Task: estimate the r2SCAN result for Pd₃Ni₃Ge₂Si (P-62m, No. 189).
Answer: E_hull 22 meV/atom, atomization energy per atom 4.78 eV atom⁻¹, DOS at EF 0.26 per eV per atom, unrenormalised electronic heat capacity coefficient 5.49 mJ/(mol K²) and ρ 9.45 g/cm^3